DFT results

We ran r2SCAN with HSE06 band edges on a manganese-on-magnesium substitution (Mn_{Mg}) in forsterite (Mg2SiO4) [Pnma, orthorhombic] (4c position, (x, y, z) = (0.22, 0.25, 0.49)) and found that its unpaired electron count at charge +2 is 3, its unpaired electron count at charge +1 is 4 and its unpaired electron count at charge 0 is 5.

When an oxygen-site vacancy (V_{O}) in BaMg3(CO3)4 [R32, rhombohedral] (18f site at (0.01, 0.22, 0.2)) is calculated with r2SCAN with HSE06 band edges (remark: further charges may be stable), the unpaired electron count at charge +2 is 0.00, the unpaired electron count at charge 0 is 0.00 and the unpaired electron count at charge -1 is 1.

We ran r2SCAN with HSE06 band edges on a carbon-site vacancy (V_{C}) in novgorodovaite (Ca2(C2O4)Cl2·2H2O) (remark: further charges may be stable) and found that its unpaired electron count at charge +1 is 1 and its unpaired electron count at charge 0 is 0.00.

We ran r2SCAN with HSE06 band edges on interstitial N in MgSnN2 [I-42d] and found that its unpaired electron count at charge +2 is 1, its unpaired electron count at charge +1 is 2 and its unpaired electron count at charge 0 is 1.

We ran r2SCAN with HSE06 band edges on Ge on N's site in Ca4GeN4 [P21/c] (site 4e at 0.4 0.52 0.61) (remark: further charges may be stable) and found that its unpaired electron count at charge +2 is 1, its unpaired electron count at charge +1 is 0.00, its unpaired electron count at charge 0 is 1 and its unpaired electron count at charge -1 is 0.00.

We ran r2SCAN+rVV10 with HSE06 band edges on a cesium-site vacancy (V_{Cs}) in Cs2RbInP2 [Ibam, orthorhombic] (remark: further charges may be stable) and found that its unpaired electron count at charge 0 is 1 and its unpaired electron count at charge -1 is 0.00.

When a magnesium-site vacancy (V_{Mg}) in Mg6SnO8 [Fm-3m, cubic] is calculated with r2SCAN with HSE06 band edges (remark: The perfect crystal gains by a distortion that a defect or a carrier set off in another calculation, so it is probably unstable at 0 K, and these numbers are for the undistorted form), the unpaired electron count at charge -1 is 1 and the unpaired electron count at charge -2 is 0.00.

When a boron-on-germanium substitution (B_{Ge}) in alpha-GeTe [R3m, rhombohedral] is calculated with r2SCAN+rVV10 with HSE06 band edges, the unpaired electron count at charge +1 is 0.00, the unpaired electron count at charge 0 is 1 and the unpaired electron count at charge -1 is 0.00.

When interstitial magnesium (Mg_{i}) in ordered Mg0.5Zn0.5Se [Pmc21, orthorhombic] is calculated with r2SCAN+rVV10 with HSE06 band edges (remark: further charges may be stable), the unpaired electron count at charge +2 is 0.00 and the unpaired electron count at charge +1 is 1.

We ran r2SCAN with HSE06 band edges on Cu on Li's site in Li2O [Fm-3m] and found that its unpaired electron count at charge +2 is 2, its unpaired electron count at charge +1 is 1, its unpaired electron count at charge 0 is 0.00 and its unpaired electron count at charge -1 is 1.

We ran r2SCAN with HSE06 band edges on an oxygen-site vacancy (V_{O}) in ordered Hf0.5Zr0.5O2 [Cmmm, orthorhombic] (Wyckoff 4j, x = 0, y = 0.19, z = 0.5) (remark: further charges may be stable) and found that its unpaired electron count at charge +2 is 0.00, its unpaired electron count at charge +1 is 1 and its unpaired electron count at charge 0 is 0.00.

We ran r2SCAN with HSE06 band edges on an aluminum-on-hafnium substitution (Al_{Hf}) in HfAs2O7 [P21/c, monoclinic] (remark: further charges may be stable) and found that its unpaired electron count at charge 0 is 1 and its unpaired electron count at charge -1 is 0.00.

We ran r2SCAN with HSE06 band edges on Sb on Sn's site in Ca2SnO4 [Pbam] and found that its unpaired electron count at charge +1 is 0.00 and its unpaired electron count at charge 0 is 1.

When C on O's site in BaWO4 [P21/c] (site 4e at 0.22 0.73 0.55) is calculated with r2SCAN with HSE06 band edges (remark: further charges may be stable), the unpaired electron count at charge +4 is 0.00, the unpaired electron count at charge +2 is 0.00, the unpaired electron count at charge +1 is 1, the unpaired electron count at charge 0 is 0.00 and the unpaired electron count at charge -2 is 0.00.

When C on N's site in Ca3N2 [R-3c] is calculated with r2SCAN with HSE06 band edges, the unpaired electron count at charge +3 is 0.00, the unpaired electron count at charge +2 is 1, the unpaired electron count at charge 0 is 1 and the unpaired electron count at charge -1 is 0.00.

We ran r2SCAN with HSE06 band edges on a potassium-on-barium substitution (K_{Ba}) in cubic perovskite BaSnO3 (remark: further charges may be stable) and found that its unpaired electron count at charge 0 is 1 and its unpaired electron count at charge -1 is 0.00.